Task: estimate the DFT-r2SCAN result for Sc3Nb2Fe8Zn2 (#82).
Answer: volume 14.5 Å³/atom

Q: What does r²SCAN+rVV10 give for C16H11NOS (#9)?
A: The quadrupole coupling size (N) is 4.53 MHz, the highest NQR line (N) is 3.43 MHz, the field gradient Vzz (S) is -21.2 ×10²¹ V/m², the field gradient's asymmetry (S) is 0.92, the quadrupole coupling size (S) is 35.5 MHz and the highest NQR line (S) is 20.1 MHz.

Q: What does DFT-r2SCAN give for MgAlB4 (Immm)?
A: The energy of formation is -0.15 eV/atom.

Task: estimate the r²SCAN+rVV10 result for NaBNH5 (#61).
Answer: shear modulus 7.6 GPa, Young's modulus 19.7 GPa, Poisson ratio 0.29, density 1.24 g/cm³, hydrostatic bulk modulus 15.9 GPa and universal anisotropy index 0.42

Q: What does r²SCAN+rVV10 give for a film of cubic VH2(111) on cubic TiC(100)?
A: The work of separation is 1.93 J/m², the shortest distance across is 1.95 Å and the contact potential is -0.0644 eV.

Q: What does r²SCAN+rVV10 give for C9H6BrNO (C2/c)?
A: The electrons per atom (filled shells, N 2p) is 3.6, the band centre from the valence band top (filled shells, N 2p) is -4.42 eV, the electrons per atom (filled shells, Br 4p) is 5.0 and the band centre from the valence band top (filled shells, Br 4p) is -2.77 eV.

Q: What does r²SCANh give for NdSc(BH4)6 (Fm-3)?
A: The density is 1.43 g/cm³ and the energy above competing phases is -1 meV/atom.

Q: What does DFT-HSE06 give for Ga vacancy in AgCuGa2Se4 (I-4) (site 2d at 0 0.5 0.75) (remark: further charges may be stable)?
A: The transition level above valence band (-2/-3) is 1.01 eV and the transition level below conduction band (-2/-3) is 0.29 eV.

Task: estimate the DFT-r2SCAN result for Hf2CuAl3 (#166).
Answer: colour CIELAB (L*) 76, colour CIELAB (a*) -1, colour CIELAB (b*) -1 and colour CIELAB (C*) 2

Q: What does r²SCAN+D4 give for the (0001) surface of Zn2NCl (#164)?
A: The surface ionization energy is 4.28 eV.

Q: What does r²SCAN+rVV10 give for Si0.5B0.45Ti0.05Ox glass (remark: a learned potential made the glass; the cells have voids)?
A: The Cahill-Pohl minimum thermal conductivity at 300 K is 0.92 W/(m K), the Cahill-Pohl minimum thermal conductivity at high temperature is 1.0 W/(m K), the longitudinal speed of sound is 4.91 km/s and the transverse speed of sound is 2.87 km/s.

Q: What does r²SCAN+rVV10 give for the (100) surface of Cu(IO3)2 (#11) (top layer O, then I and 4 O)?
A: The outer atoms move out from slab middle (O) is 0.17 Å.

Q: What does DFT-r2SCAN give for Nb12Ge3As (#47)?
A: The unscreened plasma energy of free electrons is 3.19 eV, the least unscreened plasma energy over polarisations is 3.13 eV, the lowest plasmon is 19.94 eV, the sunlight absorbed by an opaque piece is 39 %, the daylight through a 10 nm film is 16 % and the width of hyperbolic range is 0.00 eV.

Q: What does r²SCAN+rVV10 give for C2H5LiO2 (#61)?
A: The electrons per atom (filled shells, H 1s) is 0.7, the band centre from the valence band top (filled shells, H 1s) is -5.05 eV, the electrons per atom (filled shells, C 2p) is 2.7, the band centre from the valence band top (filled shells, C 2p) is -5.14 eV, the electrons per atom (filled shells, O 2p) is 4.9 and the band centre from the valence band top (filled shells, O 2p) is -2.83 eV.

Q: What does DFT-r2SCAN give for La5Ge2Sb (#140)?
A: The site moments (Ge) is -0.05 μB.

Q: What does DFT-PBEsol give for Ga4AlN5 (I-4m2)?
A: The lowest optical phonon at the zone centre (negative if imaginary) is 128.2 cm⁻¹, the mean lattice thermal conductivity at 300 K is 108.6 W/(m K), the lattice thermal conductivity across the c axis at 300 K is 125.5 W/(m K) and the mean lattice thermal conductivity at 300 K with a single isotope of each element is 121.7 W/(m K).

Q: What does DFT-r2SCAN give for CuZnAl (Imm2)?
A: The states at the Fermi level per eV per atom of its element (Cu 3d) is 0.067, the states at the Fermi level per eV per atom of its element (Zn 3d) is 0.010 and the states at the Fermi level per eV per atom of its element (Al 3p) is 0.24.

Q: What does DFT-r2SCAN give for Ag4AuAl (#65)?
A: The shear modulus is 30.6 GPa, the Young's modulus is 84.4 GPa, the Poisson ratio is 0.38, the density is 10.8 g/cm³, the hydrostatic bulk modulus is 115 GPa and the universal anisotropy index is 2.6.

Task: estimate the DFT-HSE06 result for LiLu(NO3)4 (P1).
Answer: calculated band gap 5.34 eV

Task: estimate the DFT-r2SCAN result for BaBi2Al4O12 (#87).
Answer: electrons per atom (filled shells, Al 3p) 0.6, band centre from the valence band top (filled shells, Al 3p) -3.55 eV, electrons per atom (filled shells, O 2p) 5.1 and band centre from the valence band top (filled shells, O 2p) -2.34 eV

Q: What does DFT-r2SCAN give for Cu2InAlS4 (I-42m) (remark: signs depend on the cell's orientation)?
A: The Pockels coefficient (r41) is 0.69 pm/V and the Pockels coefficient (r63) is -0.35 pm/V.

Task: estimate the r²SCAN+rVV10 result for Sr2Pd2Sb (#15).
Answer: electrons per atom (filled shells, Pd 4d) 9.6, band centre from the Fermi level (filled shells, Pd 4d) -2.73 eV, electrons per atom (filled shells, Sb 5s) 1.7, band centre from the Fermi level (filled shells, Sb 5s) -9.56 eV, electrons per atom (filled shells, Sb 5p) 4.2 and band centre from the Fermi level (filled shells, Sb 5p) -2.83 eV

Task: estimate the DFT-r2SCAN result for Ca2Pt4CuP3 (#115).
Answer: quadrupole coupling size (Cu) 5.71 MHz and highest NQR line (Cu) 2.85 MHz

Q: What does r²SCAN+rVV10 give for a film of tetragonal MgF2(100) on tetragonal BaTiO3(100)?
A: The work of separation is 0.639 J/m², the shortest distance across is 1.96 Å and the interface dipole is 0.639 eV.

Task: estimate the r²SCAN with HSE06 band edges result for a Zn-on-Se antisite defect (ZnSe) in ordered Mg0.25Zn0.75Se (#121) (under the most favorable growth conditions for the defect).
Answer: formation energy with Fermi level in mid gap 2.54 eV

Q: What does r²SCAN+rVV10 give for a film of cubic GaP(110) on tetragonal InGaP2(112) [zincblende (110)]?
A: The work of separation is 1.93 J/m², the shortest distance across is 2.36 Å and the interface dipole is 0.108 eV.

Task: estimate the r²SCAN+rVV10 result for Na2MgGeBr6 (#146).
Answer: electrons per atom (filled shells, Ge 4s) 2.0, band centre from the valence band top (filled shells, Ge 4s) -5.86 eV, electrons per atom (filled shells, Ge 4p) 1.6, electrons per atom (filled shells, Br 4p) 5.6 and band centre from the valence band top (filled shells, Br 4p) -1.79 eV

Task: estimate the DFT-r2SCAN result for Y migration by the vacancy mechanism in InP (F-43m) (zinc-blende, on In's site, paired with a vacancy of In, charge -3).
Answer: migration barrier (in all three dimensions) 1.75 eV and top of the highest hop in which the guest moves 0.34 eV

Task: estimate the r²SCAN + SOC result for Cd(BF4)I (#12).
Answer: valence spin splitting 0.00 meV, valence spin splitting coefficient α 0.00 eV Å, conduction spin splitting 0.00 meV and conduction spin splitting coefficient α 0.00 eV Å

Task: estimate the r²SCAN and r²SCAN+rVV10 result for Ge(BF4)2 (#5) (remark: signs depend on the cell's orientation).
Answer: Pockels coefficient (r61) 6.28 pm/V, Pockels coefficient (r41) -5.80 pm/V, Pockels coefficient (r43) 5.59 pm/V, Pockels coefficient (r63) -2.88 pm/V, Pockels coefficient (r32) 1.95 pm/V and Pockels coefficient (r22) 1.68 pm/V

Task: estimate the r²SCAN with HSE06 band edges result for a Tm-for-Ca substitution (TmCa) in CaZrGeO5 (#2) (remark: further charges may be stable; 4f levels left out).
Answer: transition level above valence band (+1/-1) 4.74 eV and transition level below conduction band (+1/-1) 0.93 eV

Task: estimate the DFT-r2SCAN result for La4Zn2N (#12).
Answer: interband ε2 (0.5 eV) 63, interband ε2 (0.75 eV) 47, interband ε2 (1 eV) 42, interband ε2 (1.25 eV) 32, interband ε2 (1.5 eV) 25 and interband ε2 (2 eV) 15